[r2SCAN+U] Ba2ScWO6 (space group R-3m): G = 55.3 GPa, Young's modulus of elasticity = 149 GPa, Poisson's ratio σ = 0.35, calculated density = 7.22 g/cm^3, inverse volume compressibility = 163 GPa, universal elastic anisotropy index = 2.8
[r²SCAN] CaY₂In₉ (space group P4/mmm, #123): G = 27.0 GPa, Young's modulus of elasticity = 69.4 GPa, Poisson's ratio σ = 0.28, calculated density = 6.97 g/cm^3, inverse volume compressibility = 53.6 GPa, universal elastic anisotropy index = 0.05
[r2SCAN+rVV10] ScInSe2 (space group R-3m): G = 9 GPa, Young's modulus of elasticity = 24 GPa
[r2SCAN+U] Mg₃MnO₄ (space group R3̄m, #166): G = 112 GPa, Young's modulus of elasticity = 273 GPa
[r2SCAN+U] Mn₃WO₆ (space group R3̄, #148): G = 49 GPa, Young's modulus of elasticity = 133 GPa
[r²SCAN] Y₆PdSe₂S₃ (space group C2/m, #12): G = 44.6 GPa, Young's modulus of elasticity = 114 GPa, Poisson's ratio σ = 0.27, calculated density = 5.46 g/cm^3, inverse volume compressibility = 84.1 GPa, universal elastic anisotropy index = 1.1
[r2SCAN+rVV10] Sr₆PdPt (space group Amm2, #38): G = 11.7 GPa, Young's modulus of elasticity = 29.6 GPa, Poisson's ratio σ = 0.27, calculated density = 4.52 g/cm^3, inverse volume compressibility = 20.5 GPa, universal elastic anisotropy index = 0.38
[r²SCAN] LaPdAg₂ (space group Cmcm, #63): G = 22.6 GPa, Young's modulus of elasticity = 62.4 GPa, Poisson's ratio σ = 0.38, calculated density = 8.87 g/cm^3, inverse volume compressibility = 86.0 GPa, universal elastic anisotropy index = 1.1
[r²SCAN] HoNiGa₂ (space group Cmcm, #63): G = 57.7 GPa, Young's modulus of elasticity = 146 GPa, Poisson's ratio σ = 0.27, calculated density = 8.99 g/cm^3, inverse volume compressibility = 102 GPa, universal elastic anisotropy index = 0.77
[r²SCAN] YGa₂Bi (space group P4/mmm, #123): G = 30.3 GPa, Young's modulus of elasticity = 78.3 GPa, Poisson's ratio σ = 0.29, calculated density = 7.86 g/cm^3, inverse volume compressibility = 62.5 GPa, universal elastic anisotropy index = 0.28
[r2SCAN+rVV10] Sr₂IrCu (space group R3m, #160): G = 13.3 GPa, Young's modulus of elasticity = 35.0 GPa, Poisson's ratio σ = 0.32, calculated density = 5.87 g/cm^3, inverse volume compressibility = 27.8 GPa, universal elastic anisotropy index = 5.5
[r2SCAN+rVV10] AgNbO(SeO₃)₂ (space group Cmcm, #63): G = 38.4 GPa, Young's modulus of elasticity = 92.2 GPa, Poisson's ratio σ = 0.20, calculated density = 5.18 g/cm^3, inverse volume compressibility = 46.2 GPa, universal elastic anisotropy index = 2.4
[r2SCAN+rVV10] Cs₂CdGeTe₄ (space group Fddd, #70): G = 6 GPa, Young's modulus of elasticity = 16 GPa
[r²SCAN] Hf₂S (space group P6₃/mmc, #194): G = 81 GPa, Young's modulus of elasticity = 204 GPa
[GGA-PBEsol] Nb2AuN (space group Cmcm): G = 84 GPa, Young's modulus of elasticity = 226 GPa
[r²SCAN] BiRhTe (space group Pmn2₁, #31): G = 51.8 GPa, Young's modulus of elasticity = 132 GPa, Poisson's ratio σ = 0.28, calculated density = 9.93 g/cm^3, inverse volume compressibility = 98.9 GPa, universal elastic anisotropy index = 0.56; vs measured: BiRhTe (pyrite type): density 10.61 g/cm³ (298 K, X-ray density)
[r²SCAN] Li₂PdAl (space group F4̄3m, #216): G = 32.5 GPa, Young's modulus of elasticity = 85.0 GPa, Poisson's ratio σ = 0.31, calculated density = 4.38 g/cm^3, inverse volume compressibility = 73.2 GPa, universal elastic anisotropy index = 1.8
[r²SCAN] In₁₁Sb₃O₂₄ (space group P1, #1): G = 68.4 GPa, Young's modulus of elasticity = 181 GPa, Poisson's ratio σ = 0.33, calculated density = 7.17 g/cm^3, inverse volume compressibility = 174 GPa, universal elastic anisotropy index = 0.51
[r²SCAN] BaPtZnGa (space group R3m, #160): G = 22.4 GPa, Young's modulus of elasticity = 60.1 GPa, Poisson's ratio σ = 0.34, calculated density = 7.93 g/cm^3, inverse volume compressibility = 60.5 GPa, universal elastic anisotropy index = 2.4
[r²SCAN] Pd₇Se₂ (space group P2₁/c, #14): G = 33 GPa, Young's modulus of elasticity = 92 GPa
[r²SCAN] CoPd₅Se (space group P4/mmm, #123): G = 49.9 GPa, Young's modulus of elasticity = 135 GPa, Poisson's ratio σ = 0.35, calculated density = 10.2 g/cm^3, inverse volume compressibility = 152 GPa, universal elastic anisotropy index = 0.39
[r²SCAN] Mn3Rh4Si (space group I4/mmm): G = 97.8 GPa, Young's modulus of elasticity = 251 GPa, Poisson's ratio σ = 0.28, calculated density = 9.28 g/cm^3, inverse volume compressibility = 194 GPa, universal elastic anisotropy index = 0.08
[r²SCAN] SrRu₃O₉ (space group P2₁/m, #11): G = 84.6 GPa, Young's modulus of elasticity = 208 GPa, Poisson's ratio σ = 0.23, calculated density = 5.60 g/cm^3, inverse volume compressibility = 126 GPa, universal elastic anisotropy index = 0.74
[r2SCAN+U] SrCoF₆ (space group R3̄, #148): G = 9.8 GPa, Young's modulus of elasticity = 26.0 GPa, Poisson's ratio σ = 0.32, calculated density = 3.95 g/cm^3, inverse volume compressibility = 24.2 GPa, universal elastic anisotropy index = 68
[r²SCAN] SrY₂Ir₂ (space group I4/mmm, #139): G = 27.3 GPa, Young's modulus of elasticity = 73.8 GPa, Poisson's ratio σ = 0.35, calculated density = 8.39 g/cm^3, inverse volume compressibility = 80.8 GPa, universal elastic anisotropy index = 0.63
[r2SCAN+rVV10] Cs₂CuBr₄ (space group Pnma, #62): G = 5.1 GPa, Young's modulus of elasticity = 13.8 GPa, Poisson's ratio σ = 0.35, calculated density = 4.27 g/cm^3, inverse volume compressibility = 14.9 GPa, universal elastic anisotropy index = 2.3
[r²SCAN] VNiPd₂ (space group I4/mmm, #139): G = 91.0 GPa, Young's modulus of elasticity = 236 GPa, Poisson's ratio σ = 0.30, calculated density = 10 g/cm^3, inverse volume compressibility = 194 GPa, universal elastic anisotropy index = 0.97
[r²SCAN] Hf₂ZrP (space group Cmcm, #63): G = 69 GPa, Young's modulus of elasticity = 177 GPa
[r²SCAN] L12 YAl3 (space group Pm-3m): G = 70.5 GPa, Young's modulus of elasticity = 165 GPa, Poisson's ratio σ = 0.17, calculated density = 3.69 g/cm^3, inverse volume compressibility = 82.4 GPa, universal elastic anisotropy index = 0.00; vs measured: YAl3 (hexagonal, high-temperature): density 3.6 g/cm³
[GGA-PBEsol] InGaTe3 (space group Cc): G = 14 GPa, Young's modulus of elasticity = 35 GPa
[r²SCAN] Hf₂GaC (space group R3̄m, #166): G = 101 GPa, Young's modulus of elasticity = 246 GPa, Poisson's ratio σ = 0.22, calculated density = 11.3 g/cm^3, inverse volume compressibility = 146 GPa, universal elastic anisotropy index = 0.60
[r²SCAN] LaRu₂Al₅ (space group Immm, #71): G = 38.8 GPa, Young's modulus of elasticity = 102 GPa, Poisson's ratio σ = 0.32, calculated density = 5.42 g/cm^3, inverse volume compressibility = 87.9 GPa, universal elastic anisotropy index = 0.79